Calculated properties

- GaCu2AgSc4 (R-3m, rhombohedral), Pd substituting for Ag, substituted fraction x = 1/4: MS-B86bl average DOS within approximately ±0.4 eV of the Fermi level 0.703 states/eV per atom
- beta-SrSi2: r²SCAN average DOS within approximately ±0.4 eV of the Fermi level 0.282 states/eV per atom
- Li7Na (Im-3m, cubic): HSE average DOS within approximately ±0.4 eV of the Fermi level 0.374 states/eV per atom, enthalpy of mixing ΔH_mix with respect to pure Im-3m sodium and Im-3m lithium 25.85 meV/atom
- Al2ZnPt5 (Cmmm, orthorhombic): HSE03 average DOS within approximately ±0.4 eV of the Fermi level 0.161 states/eV per atom